Computed values

formula; space group; system; functional; remark; result
Mg3PdZn8 intermetallic; R3m, rhombohedral; -; r2SCAN; -; "shortest Zn–Zn bond length 2.50 Å; Mg–Zn nearest-neighbor distance 2.87 Å; Pd–Zn nearest-neighbor distance 2.93 Å"
Y2Pt3AgSn4 intermetallic; P-4m2, tetragonal; -; r2SCAN; -; D(EF) with spin-orbit interaction 0.37 per eV per atom
Pb2Zn2Se3Te; C2, monoclinic; -; PBEsol; -; "crystallographic density Dx 6.202 g/cm³; average distance from each atom to its closest neighbor 2.579 Å; cell length a 12.71 Å; unit-cell edge length b 6.344 Å; c-axis length 6.691 Å; β (conventional cell) 115.5 °"
yttrium copper sulfide (YCuS2); P3m1, trigonal; fixed YCuSe2 cell; PBEsol; -; lowest zone-center optical phonon frequency (negative if imaginary) 42.69 1/cm
LaPdAl intermetallic; P-62m, hexagonal; -; r2SCAN; -; "shear modulus G 32.8 GPa; Young modulus 86.8 GPa; Poisson coefficient 0.32; crystallographic density Dx 6.84 g/cm³; bulk modulus of elasticity 79.3 GPa; universal anisotropy factor AU 0.39"
neptunium bismuthide; Fm-3m, cubic; -; r2SCAN+rVV10; -; Np–Bi nearest-neighbor distance 3.22 Å
Ag3ReBr2F6; C2/m, monoclinic; -; HSE06; -; computed smallest direct gap 1.43 eV
zirconium silicate; I4_1/amd, tetragonal; V_Si center; PBE0; v_Si can rearrange into a lower defect; "metastable (-3/-2) thermodynamic transition level above the valence band edge 3.13 eV; metastable (-4/-3) thermodynamic transition level above the valence band edge 3.17 eV"